First-principles data

According to r2SCAN, Ir$_4$AgS$_8$ in C2/m has an E_above_hull of 0.0 meV atom⁻¹, a cohesive energy per atom of 4.71 eV/atom, a D(E$_F$) of 0.32 per eV per atom, a γ$_{bare}$ of 9.9 mJ/(mol K²), a mass density of 8.24 g/cm³ and an E$_{form}$ (SOC) of -0.481 eV/atom.

According to r2SCAN, ZnPdTm in P-62m has an E_above_hull of 15 meV atom⁻¹, a D(E$_F$) of 0.66 per eV per atom, a γ$_{bare}$ of 4.65 mJ/(mol K²) and a mass density of 10.07 g/cm³.